First-principles data

intermetallic RuPt₂ (Immm, No. 71) by PBEsol → unit cell volume (Z = 2) 86.55 Å³
SbGaSeTe₂ (R3m, No. 160) by r2SCAN+rVV10 → cell volume V (hexagonal axes, Z = 3) 423.8 Å³
Cu₂GeSe₄ (I-42m, No. 121) by PBEsol → volume of the conventional unit cell (Z = 2) 302.0 Å³, volume per atom 21.57 Å³
intermetallic SrCu₃Ag₂ (P6/mmm, No. 191) by PBEsol → unit cell volume 105.4 Å³, number of atoms in the cell 6, volume per atom 17.56 Å³
ordered MoTe₀.₅Se₁.₅ (P3m1, No. 156) by vdW-DF-cx → unit cell volume 126.8 Å³, number of atoms in the cell 6, volume per atom 21.14 Å³
Ru5Cu3 (P-6m2) by PET-OMAD-S (machine-learned potential) → conventional cell volume (8 atoms) 102.5 Å³
beryllium zinc oxide Be₃ZnO₄ (Amm2, No. 38) by PBE → unit cell volume (Z = 2) 138.3 Å³, volume per atom 8.645 Å³
AlBN₂ (Pmn2₁, No. 31) by PBEsol → unit cell volume 63.99 Å³, number of formula units Z 2
Ba2PSbSe6 (Fm-3m) by LDA → volume of the unit cell 1057 Å³, number of atoms in the cell 40, volume per atom 26.43 Å³
HfZr₂Pt₂NiAl₃ (Imm2, No. 44) by SevenNet-l3i5 (machine-learned potential) → unit cell volume 621.0 Å³, number of atoms in the cell 36
GeSe₂ (germanium diselenide) (I-42d, No. 122) by r²SCAN → volume of the unit cell (12 atoms) 339.1 Å³
magnesium cadmium oxide MgCdO₂ (P4/mmm, No. 123) by PET-OMat-S (machine-learned potential) → unit-cell volume 48.16 Å³, number of formula units Z 1, volume per atom 12.04 Å³
AlN (F-43m) by PBEsol → cell volume (Z = 4) 84.47 Å³, volume per atom 10.56 Å³
ordered Si₁.₅Ge₀.₅C (Imm2, No. 44) by r²SCAN → unit cell volume (12 atoms) 157.6 Å³, volume per atom 13.13 Å³
ZnBeF₄ (zinc tetrafluoroberyllate) (Cmcm, No. 63) by r²SCAN → unit cell volume (24 atoms) 261.8 Å³, volume per atom 10.91 Å³
B₅C₂N₅ (Pmma, No. 51) by r²SCAN → unit cell volume 683.3 Å³, number of atoms in the cell 72
PtSi (platinum silicide) (P6₃mc, No. 186) by r²SCAN → unit-cell volume (Z = 2) 77.14 Å³
Rb₂Na₂Mg₃ZnAs₄ (Fmm2, No. 42) by vdW-DF2 → cell volume 1356 Å³, number of formula units Z 4
intermetallic ThRu₂Sn₂ (I4/mmm, No. 139) by PBEsol → cell volume 211.0 Å³, number of atoms in the cell 10
SrPbAlGeO₆ (F-43m, No. 216) by r2SCAN+rVV10 → cell volume 433.6 Å³, number of atoms in the cell 40, volume per atom 10.84 Å³
InSb₃SeTe₅ (Cm, No. 8) by LDA → unit cell volume (20 atoms) 592.6 Å³, volume per atom 29.63 Å³
CdSiO₃ (cadmium metasilicate) (C2/m, No. 12) by PBE → unit cell volume 251.1 Å³, number of formula units Z 4
indium gallium sulfide InGaS₂ (R3m, No. 160) by PBE+D3(BJ) → volume of the unit cell (hexagonal axes) 284.9 Å³, number of formula units Z 3
lithium manganese fluoride Li₃MnF₆ (P1, No. 1) by r2SCAN+U → unit cell volume (10 atoms) 99.00 Å³